Crystal & Symmetry & Method & Remark & Result \\
\hline
VNbO4 & I-4m2, No. 119 & LDA+U & another spin order may be lower & total magnetic moment 1.99 μB per formula unit \\
Y3InO6 & R-3 & DFT (r2SCAN) & - & total spin moment 0.00 μB/formula unit \\